Simulation summary

With r²SCAN, we obtain for cubic TiNi7 (space group No. 225) a unit cell volume of 351.4 Å³, a number of formula units Z of 4 and a volume per atom of 10.98 Å³.
With PET-OMat-S (machine-learned potential), we obtain for Mg2CdO3 (space group P-3m1) a cell volume V of 65.81 Å³, a number of atoms in the cell of 6 and a volume per atom of 10.97 Å³.
With r²SCAN+U, we obtain for trigonal Na8ZnMn2O3F8 (space group No. 156) a unit cell volume (Z = 1) of 272.8 Å³.
With PBEsol, we obtain for monoclinic Ru2GeSi (space group No. 11) a cell volume V of 111.1 Å³, a number of formula units Z of 2 and a volume per atom of 13.89 Å³.
With MACE-MPA-0 (machine-learned potential), we obtain for trigonal Fe7InAl4 (space group No. 164) a cell volume V of 156.1 Å³, a number of atoms in the cell of 12 and a volume per atom of 13.01 Å³.
With r²SCAN+rVV10, we obtain for triclinic Y2TaTe5 (space group No. 2) a unit cell volume (Z = 4) of 1038 Å³ and a volume per atom of 32.44 Å³.
With r²SCAN, we obtain for orthorhombic SrPt2In5 (space group No. 71) a volume of the unit cell of 378.1 Å³ and a number of atoms in the cell of 16.
With PBE+U, we obtain for LiFeSe2O8 (space group C2/m) a unit cell volume of 318.0 Å³, a number of formula units Z of 2 and a volume per atom of 13.25 Å³.
Calculations on hexagonal MgZr4InC2 (space group No. 187) with HSE06 yield a unit cell volume of 149.1 Å³, a number of atoms in the cell of 8 and a volume per atom of 18.63 Å³.
With PBEsol, we obtain for orthorhombic Ge3Si5 (space group No. 35) a volume of the unit cell of 337.5 Å³ and a number of formula units Z of 2.
With r²SCAN, we obtain for tetragonal Sc2SiSe (space group No. 123) a unit cell volume of 81.60 Å³ and a number of formula units Z of 1.
With r²SCAN, we obtain for La2Ga3Si (space group Pmm2) a unit cell volume of 138.9 Å³, a number of atoms in the cell of 6 and a volume per atom of 23.15 Å³.